First-principles data

r²SCAN run on triclinic F5 N1 O17 S4 Zr3 in P1 finished: volume of the unit cell = 438.3 Å³, number of formula units Z = 1